GGA-PBE run on w-boron nitride finished: unit cell volume = 23.98 Å³, number of atoms in the cell = 4, volume per atom = 5.995 Å³
rev-vdW-DF2 run on Ge1 Pb1 S1 Se2 Sn1 [Amm2] finished: unit cell volume = 615.4 Å³, number of formula units Z = 4
r²SCAN run on lutetium molybdate [P4̄2₁m] finished: unit cell volume (34 atoms) = 551.1 Å³
LDA run on 2H-SiC [P63mc] finished: unit cell volume = 40.33 Å³, number of formula units Z = 2
r2SCAN+rVV10 run on C21H15F2NO [P21] finished: unit cell volume = 759.2 Å³, number of formula units Z = 2
r²SCAN run on MgGa2SnN4 [I-42m] finished: unit cell volume (16 atoms) = 201.4 Å³
GGA-PBEsol run on Ge1 Pd2 Si1 [P4mm] finished: unit cell volume = 58.66 Å³, number of formula units Z = 1, volume per atom = 14.66 Å³
GGA-PBE run on aluminum nitride [Fm3̄m] finished: unit cell volume (8 atoms) = 67.72 Å³
r2SCAN+rVV10 run on HgSbTeO6 [P312] finished: unit cell volume (9 atoms) = 124.0 Å³
PBE+rVV10L run on hcp Y [P63/mmc] finished: unit cell volume (2 atoms) = 64.67 Å³
r2SCAN+rVV10 run on Ag12 Al1 Cd5 Gd1 Se12 Sn5 Te12 [C2] finished: unit cell volume (Z = 2) = 2845 Å³
GGA-PBEsol run on Ag1 Hg1 I1 S1 [Pmma] (remark: doubtful: it relaxed to a cell whose proportions differ from the given one's by over 8%) finished: unit cell volume (16 atoms) = 451.1 Å³, volume per atom = 28.19 Å³
GGA-PBE run on Ge3 Hf1 O8 [Immm] finished: unit cell volume (Z = 2) = 256.0 Å³
HSE06 run on MgLaCu2 [Fm-3m] finished: unit cell volume (Z = 4) = 334.3 Å³
r²SCAN run on Mo2 O4 Sr1 [Pmmn] finished: unit cell volume (Z = 4) = 350.8 Å³
r2SCAN+rVV10 run on Bi8 Cr1 Ga15 P8 [C2] finished: unit cell volume = 1597 Å³, number of atoms in the cell = 64